Computed values

Calculations on CrAl<sub>6</sub> [Cmcm, orthorhombic] with r2SCAN yield a unit cell volume (Z = 4) of 439.9 Å³.
With r2SCAN, we obtain for PtIn<sub>4</sub> [Pm-3m, cubic] a unit cell volume (5 atoms) of 139.2 Å³ and a volume per atom of 27.84 Å³.
Calculations on Hf<sub>2</sub>Au<sub>3</sub> [P4/nmm, tetragonal] with r2SCAN+D3(BJ) yield a unit cell volume of 184.5 Å³ and a number of atoms in the cell of 10.
With WC, we obtain for Cu2HgPbS4 [I-42m] a unit cell volume (16 atoms) of 353.8 Å³.
Calculations on La<sub>2</sub>Pt [R-3m, rhombohedral] with r2SCAN yield a unit cell volume (hexagonal axes) of 302.0 Å³, a number of atoms in the cell of 9 and a volume per atom of 33.56 Å³.
Calculations on Hf15RhC8N8 [P1] with r2SCAN yield a unit cell volume (Z = 1) of 388.2 Å³ and a volume per atom of 12.13 Å³.
With PBEsol, we obtain for Cr5AlSi4 [P4/mmm] a unit cell volume of 119.0 Å³ and a number of atoms in the cell of 10.
With PBEsol, we obtain for CeCuSb<sub>2</sub> [P4/nmm, tetragonal] a unit cell volume of 180.4 Å³ and a number of formula units Z of 2.